DFT results

| compound | symmetry | functional | imaginary dielectric function ε2 (interband only) at 0.5 eV | imaginary dielectric function ε2 (interband only) at 0.75 eV | imaginary dielectric function ε2 (interband only) at 1 eV | imaginary dielectric function ε2 (interband only) at 1.25 eV | imaginary dielectric function ε2 (interband only) at 1.5 eV | imaginary dielectric function ε2 (interband only) at 2 eV |
|---|---|---|---|---|---|---|---|---|
| Sr2AlSn3 | Cm | r2SCAN | 45 | 43 | 25 | 30 | 27 | 20 |